Simulation summary

orthorhombic SrV2O6 in Pnma, #62, gap: HSE06 by the Bethe-Salpeter equation (on r²SCAN's bands, from HSE06's gap) -> photon energy of the first bright exciton (counted from HSE06's gap) 3.36 eV